Computed values

compound & space group & case & theory & longest distance from S to its first shell of neighbours [Å] \\
\hline
CsHS & P21/m & -0.5% biaxial strain in the (010) plane & r2SCAN & 1.344 \\